PBEsol run on Ta4Pd4AgAu3 (space group C2) finished: average nearest-neighbor distance at the 12-coordinate Ta site = 2.823 angstrom